Computed values

* Zn9Pd2Sc (R-3m): r2SCAN meta-GGA magnitude of CQ(Pd) 23.7 MHz, highest NQR transition frequency for Pd 7.11 MHz
* Ga3Cu2Ba (P6/mmm): r2SCAN meta-GGA magnitude of CQ(Cu) 7.00 MHz, highest NQR transition frequency for Cu 3.50 MHz, EFG Vzz (Ga) -4.67 ×10²¹ V/m², electric field gradient asymmetry η at the gallium nucleus 0.26, magnitude of CQ(Ga) 19.3 MHz, highest NQR transition frequency for Ga 9.76 MHz
* SnAmCrEuO6 (F-43m): r2SCAN+U magnitude of CQ(O) 3.39 MHz, highest NQR transition frequency for O 1.01 MHz
* Mn4ScSi2 (P4_2/mnm): r2SCAN meta-GGA magnitude of CQ(Mn) 21.9 MHz, highest NQR transition frequency for Mn 6.17 MHz, EFG Vzz (Si) 2.50 ×10²¹ V/m², electric field gradient asymmetry η at the silicon nucleus 0.40
* Pt2MgK2O6 (C2/m): r2SCAN meta-GGA magnitude of CQ(Mg) 6.95 MHz, highest NQR transition frequency for Mg 2.09 MHz
* Cr3NiS6 (R-3): r2SCAN meta-GGA magnitude of CQ(S) 6.19 MHz, highest NQR transition frequency for S 3.13 MHz
* CdCaBaBr6 (P-31c): r2SCAN+rVV10 magnitude of CQ(Ca) 0.185 MHz, highest NQR transition frequency for Ca 0.040 MHz, EFG Vzz (Cd) -0.45 ×10²¹ V/m², electric field gradient asymmetry η at the cadmium nucleus 0.00, EFG Vzz (Br) 12.4 ×10²¹ V/m², electric field gradient asymmetry η at the bromine nucleus 0.93
* Al2NiMn (P4/mmm): r2SCAN meta-GGA magnitude of CQ(Ni) 4.06 MHz, highest NQR transition frequency for Ni 2.03 MHz, EFG Vzz (Al) 0.69 ×10²¹ V/m², electric field gradient asymmetry η at the aluminum nucleus 1, magnitude of CQ(Al) 2.43 MHz, highest NQR transition frequency for Al 0.644 MHz
* AgCu2NiSc4 (R-3m): r2SCAN meta-GGA magnitude of CQ(Cu) 0.897 MHz, highest NQR transition frequency for Cu 0.448 MHz, EFG Vzz (Ag) -2.31 ×10²¹ V/m², electric field gradient asymmetry η at the silver nucleus 0.00
* Cs2Au2VTe4 (C222): r2SCAN+rVV10 magnitude of CQ(V) 2.04 MHz, highest NQR transition frequency for V 0.435 MHz, EFG Vzz (Te) 19.5 ×10²¹ V/m², electric field gradient asymmetry η at the tellurium nucleus 0.61
* Mn2La2Si2C (C2/m): r2SCAN meta-GGA magnitude of CQ(Mn) 19.0 MHz, highest NQR transition frequency for Mn 5.12 MHz, EFG Vzz (Si) 3.92 ×10²¹ V/m², electric field gradient asymmetry η at the silicon nucleus 0.20, EFG Vzz (C) -2.95 ×10²¹ V/m², electric field gradient asymmetry η at the carbon nucleus 0.04
* Ga2InZn (P4/mmm): r2SCAN meta-GGA magnitude of CQ(In) 103 MHz, highest NQR transition frequency for In 17.2 MHz, EFG Vzz (Ga) 0.06 ×10²¹ V/m², electric field gradient asymmetry η at the gallium nucleus 0.00, magnitude of CQ(Ga) 0.244 MHz, highest NQR transition frequency for Ga 0.122 MHz